{"formula": "schafarzikite-type NiSb2O4", "xc": "r2SCAN+U shifted to the HSE06 gap", "photon energy at which the direct absorption coefficient reaches 1 μm⁻¹ [eV]": 3.46, "computed offset of the absorption onset above the band gap [eV]": 0.45, "photon energy at which the direct absorption coefficient reaches 10 μm⁻¹ [eV]": 4.23, "α_direct at λ = 589 nm [per μm]": 0.00, "theoretical maximum power conversion efficiency of a 0.5 μm thick solar cell from direct absorption [%]": 1.4}
{"formula": "TiPt2Cu2", "sg": "C2/m", "xc": "DFT (r2SCAN)", "modulus of the copper nuclear quadrupole coupling e²Qq/h [MHz]": 6.96, "highest-frequency Cu NQR line [MHz]": 3.88}